In₂Ga₂PSb₃ (space group P3m1)
functional: r²SCAN
lowest q = 0 optical phonon frequency ν_opt (minus sign if imaginary): 31.86 cm^-1

In₂Ga₅Sb₇ (space group R3m)
functional: GGA-PBEsol
lowest q = 0 optical phonon frequency ν_opt (minus sign if imaginary): 22.82 cm^-1

ZnAl₃ (space group C2/m)
functional: HSE
lowest q = 0 optical phonon frequency ν_opt (minus sign if imaginary): 95.08 cm^-1

Na3VS3Se (space group R3m)
functional: HSE
lowest q = 0 optical phonon frequency ν_opt (minus sign if imaginary): 42.94 cm^-1

B2 RhAl (space group Pm-3m), -3% biaxial strain in the (110) plane, other dimensions held
functional: CHGNet 0.3.0 (machine-learned potential)
lowest q = 0 optical phonon frequency ν_opt (minus sign if imaginary): 222.2 cm^-1

LaYO3 (space group Imma)
functional: GGA-PBEsol
lowest q = 0 optical phonon frequency ν_opt (minus sign if imaginary): -70.93 cm^-1
average ε∞: 4.660
long-wavelength index of refraction (isotropic average): 2.159

NaAlAsH (space group P63mc), -1% uniaxial strain along [11-20]
functional: GGA-PBEsol
lowest q = 0 optical phonon frequency ν_opt (minus sign if imaginary): 58.09 cm^-1
average ε∞: 6.653
long-wavelength index of refraction (isotropic average): 2.579

HfSSe (space group P3m1)
functional: r2SCAN+D3(BJ)
lowest q = 0 optical phonon frequency ν_opt (minus sign if imaginary): 18.19 cm^-1

HfPt₃S₃Se₅ (space group Pm)
functional: r2SCAN+D3(BJ)
lowest q = 0 optical phonon frequency ν_opt (minus sign if imaginary): 20.74 cm^-1

BaGa2Sn3 (space group P6/mmm)
functional: GGA-PBEsol
lowest q = 0 optical phonon frequency ν_opt (minus sign if imaginary): 34.40 cm^-1

H₂InCl₅ (space group P1)
functional: DFT-LDA
lowest q = 0 optical phonon frequency ν_opt (minus sign if imaginary): 60.11 cm^-1

SrMnAgP (space group P4/nmm)
functional: GGA-PBEsol
lowest q = 0 optical phonon frequency ν_opt (minus sign if imaginary): 34.47 cm^-1